Calculated properties

Q: What does r2SCAN give for Ho2ReB6 in Pbam, no. 55?
A: The real part of the relative permittivity at 633 nm is 10 and the imaginary part of the dielectric function at 633 nm is 12.

Task: estimate the r2SCAN result for ordered NiGa0.2Al0.8 in P4/mmm, no. 123.
Answer: imaginary part of the dielectric function at 633 nm 6.5

Task: estimate the r2SCAN result for PuSi2 (plutonium disilicide) in I4_1/amd, no. 141.
Answer: real part of the relative permittivity at 633 nm 1.8 and imaginary part of the dielectric function at 633 nm 24

Task: estimate the r2SCAN result for Mg4Pt2GaAl in P-6m2, no. 187.
Answer: real part of the relative permittivity at 633 nm 5.0 and imaginary part of the dielectric function at 633 nm 15

Task: estimate the r2SCAN result for Pt9ZnAl2 in P4/mmm.
Answer: real part of the relative permittivity at 633 nm 10 and imaginary part of the dielectric function at 633 nm 31

Q: What does r2SCAN give for Ta3Mn4Al in P4/mmm, no. 123?
A: The real part of the relative permittivity at 633 nm is 7.6 and the imaginary part of the dielectric function at 633 nm is 29.

Q: What does r2SCAN give for Ba2Au4Sn3Ge in P-4m2?
A: The real part of the relative permittivity at 633 nm is -4.8 and the imaginary part of the dielectric function at 633 nm is 15.

Task: estimate the r2SCAN result for BiRhTe in P21/c.
Answer: real part of the relative permittivity at 633 nm 11 and imaginary part of the dielectric function at 633 nm 26

Q: What does r2SCAN give for BaMgZn2Al2 in P-3m1, no. 164?
A: The real part of the relative permittivity at 633 nm is 0.62 and the imaginary part of the dielectric function at 633 nm is 35.

Task: estimate the r2SCAN result for Pd6AlBi in P4/mmm, no. 123.
Answer: real part of the relative permittivity at 633 nm 0.99 and imaginary part of the dielectric function at 633 nm 38

Q: What does r2SCAN give for Rh7Al in Fm-3m, no. 225?
A: The real part of the relative permittivity at 633 nm is -31 and the imaginary part of the dielectric function at 633 nm is 25.

Q: What does r2SCAN give for ScMg3Ag in C2/m, no. 12?
A: The real part of the relative permittivity at 633 nm is -7.2 and the imaginary part of the dielectric function at 633 nm is 17.

Q: What does r2SCAN give for Sc2Ir3Ga in P-3m1, no. 164?
A: The real part of the relative permittivity at 633 nm is -3.8 and the imaginary part of the dielectric function at 633 nm is 19.

Task: estimate the r2SCAN result for Sr3Cu6Ga5 in Immm.
Answer: real part of the relative permittivity at 633 nm -8.0 and imaginary part of the dielectric function at 633 nm 14

Q: What does r2SCAN give for Fe3Ge in Pm-3n?
A: The real part of the relative permittivity at 633 nm is -4.1 and the imaginary part of the dielectric function at 633 nm is 30.

Q: What does r2SCAN give for hollandite KRu4O8?
A: The real part of the relative permittivity at 633 nm is 2.0 and the imaginary part of the dielectric function at 633 nm is 6.5.

Task: estimate the r2SCAN result for Sr2Au4In3 in Cmce, no. 64.
Answer: real part of the relative permittivity at 633 nm -18 and imaginary part of the dielectric function at 633 nm 16

Task: estimate the r2SCAN result for Th6Cd7 in Pbam, no. 55.
Answer: real part of the relative permittivity at 633 nm -18 and imaginary part of the dielectric function at 633 nm 28

Q: What does r2SCAN give for Sr2Ir3ZnGa4 in P-4m2, no. 115?
A: The real part of the relative permittivity at 633 nm is -5.5 and the imaginary part of the dielectric function at 633 nm is 17.

Q: What does r2SCAN give for LuNiGe2 in Immm?
A: The real part of the relative permittivity at 633 nm is 4.5 and the imaginary part of the dielectric function at 633 nm is 20.

Task: estimate the r2SCAN result for NpSiH in Cmcm.
Answer: real part of the relative permittivity at 633 nm 4.5 and imaginary part of the dielectric function at 633 nm 15

Task: estimate the r2SCAN result for Nb6RuZn in I4/mmm.
Answer: real part of the relative permittivity at 633 nm -5.6 and imaginary part of the dielectric function at 633 nm 30

Task: estimate the r2SCAN result for Ba2MgAg3 in Fmmm, no. 69.
Answer: real part of the relative permittivity at 633 nm -9.3 and imaginary part of the dielectric function at 633 nm 10

Q: What does r2SCAN give for CoNi9Ge2 in P4/mmm, no. 123?
A: The real part of the relative permittivity at 633 nm is -14 and the imaginary part of the dielectric function at 633 nm is 26.